| formula | symmetry | functional | result |
|---|---|---|---|
| Be$_{12}$Ta$_{3}$Mg$_{2}$C$_{10}$ | #123 | PBEsol | lowest zone-center optical phonon frequency 72 cm-1; maximum zone-center phonon frequency without the nonanalytic correction 949 cm-1 |
| AsO2 | Pnma | r2SCAN+rVV10 | lowest zone-center optical phonon frequency -72 cm-1; maximum zone-center phonon frequency with LO-TO splitting 938 cm-1 |
| V$_{2}$HfO$_{6}$ | #12 | r2SCAN+U | lowest zone-center optical phonon frequency 97 cm-1 |